Computed values

| compound | space group | method | result |
|---|---|---|---|
| KSrScBr6 | P-31c | r²SCAN+rVV10 | electron eff. mass (ab plane) 19 m_0; electron effective mass along the c axis 36 m_0 |
| Mg(BF4)2 | C2/m | r²SCAN+rVV10 | electron effective mass at 11° from the c axis 0.60 m_0; mn* at 11° to the bc-plane normal 0.64 m_0; effective mass of electrons along the crystallographic b axis 0.67 m_0 |
| CuNb2O6 | Pbcn | r²SCAN | effective mass of electrons along the crystallographic b axis 4.5 m_0; electron effective mass along the c axis 4.7 m_0; electron effective mass along a 24 m_0 |
| RbLaZnBr6 | P-31c | r²SCAN+rVV10 | electron eff. mass (ab plane) 1.1 m_0; electron effective mass along the c axis 28 m_0 |
| C8H8N2Na2O14U | P-1 | r²SCAN+U | effective electron mass m*e (∥ [1−10]) 2.4 m_0 |
| LaSF | P63/mmc | r²SCAN | electron eff. mass (ab plane) 1.3 m_0; electron effective mass along the c axis 2.0 m_0 |
| PaTiO4Cl | C2/m | r²SCAN | effective mass of electrons along the crystallographic b axis 1.9 m_0; electron effective mass at 8° from the c axis 4.5 m_0; mn* at 8° to the bc-plane normal 10 m_0 |
| FeSeBr7 | Pc | r²SCAN+U+rVV10 | electron effective mass along a direction 21° from [101] 1.6 m_0; effective mass of electrons along the crystallographic b axis 4.6 m_0 |
| K2TeSe2 | Cmc21 | r²SCAN+rVV10 | electron effective mass along a 0.23 m_0; electron effective mass along the c axis 0.50 m_0; effective mass of electrons along the crystallographic b axis 14 m_0 |
| Li2PuSn3Se6 | C2/m | r²SCAN+rVV10 | effective mass of electrons along the crystallographic b axis 2.7 m_0; mn* at 8° to the bc-plane normal 5.1 m_0; electron effective mass at 8° from the c axis 10 m_0 |
| C20H6F8N6O6 | P-1 | r²SCAN+rVV10 | electron effective mass along a direction 10° from [011] 4.8 m_0; electron effective mass along a direction 5° from [01−1] 8.2 m_0; mn* at 10° to the bc-plane normal 11 m_0 |
| Nb2Ni3S8 | Pbam | r²SCAN | electron effective mass along the c axis 0.28 m_0; effective mass of electrons along the crystallographic b axis 5.8 m_0; electron effective mass along a 9.0 m_0 |